First-principles data

carbon dioxide (space group I-4m2, #119) by PBEsol+D3(BJ) → volume of the conventional unit cell 191.6 Å³, number of atoms in the cell 24
CaMg₆Zn₆ (space group P6/mmm, #191) by PBEsol → volume of the conventional unit cell (13 atoms) 239.1 Å³
delafossite copper indium oxide (space group R-3m, #166) by HSE06 → volume of the conventional unit cell (hexagonal axes) 164.5 Å³, number of formula units Z 3
Ba₂Ni₃ (space group P-3m1, #164) by LDA → volume of the conventional unit cell (Z = 1) 127.6 Å³